Computed values

| Crystal | Symmetry | Method | Result |
|---|---|---|---|
| CaFCl | P4/nmm | r²SCAN+D3(BJ) | unit cell volume (6 atoms) 101.1 Å³; volume per atom 16.85 Å³ |
| Li₂Mg₃(CN₂)₃(N₃)₂ | C2/m | r²SCAN+rVV10 | unit cell volume 425.6 Å³; number of formula units Z 2 |
| BiTaSe₄ | I4₁/a | AM05 | unit cell volume 648.8 Å³; number of formula units Z 4 |
| GeSbAsO₆ | P312 | HSE06 hybrid DFT | unit cell volume (9 atoms) 102.8 Å³; volume per atom 11.42 Å³ |
| In₂Ga₃P₃Te₂Se | Pmm2 | r2SCAN meta-GGA | unit cell volume 284.7 Å³; number of atoms in the cell 11 |
| α-SrSiO₃ | C2/c | RPBE | unit cell volume (Z = 12) 957.0 Å³ |
| Y₈Pd₂₄B | Pm3̄m | r2SCAN meta-GGA | unit cell volume (Z = 1) 555.1 Å³; volume per atom 16.82 Å³ |
| Pb₂HgH₆ | I4/mmm | rev-vdW-DF2 | unit cell volume 232.9 Å³; number of formula units Z 2 |
| TiSiO₄ | P2 | rigid-ion Morse (force field) | unit cell volume 279.8 Å³; number of atoms in the cell 18 |
| C3H5N9 | P-1 | PET-OMat-S+D3(BJ) (machine-learned potential) | unit cell volume (Z = 2) 336.6 Å³ |
| Sn₄Ge₃C | P4̄3m | DFT (PBEsol) | unit cell volume 199.5 Å³; number of formula units Z 1 |
| CoZnCr₄O₈ | F4̄3m | rigid-ion Morse (force field) | unit cell volume 587.0 Å³; number of formula units Z 4 |
| BaCaTi₂O₆ | P4/mmm | rigid-ion Morse (force field) | unit cell volume (10 atoms) 121.1 Å³ |
| corundum-type Ti₂O₃ | R3̄c | RPBE | unit cell volume (hexagonal axes, Z = 6) 323.4 Å³; volume per atom 10.78 Å³ |
| GdHgPb | P63/mmc | PET-OMat-S (machine-learned potential) | unit cell volume (Z = 2) 164.7 Å³; volume per atom 27.45 Å³ |
| ScOCl | Pmmn | r²SCAN+D4 | unit cell volume (6 atoms) 111.5 Å³; volume per atom 18.58 Å³ |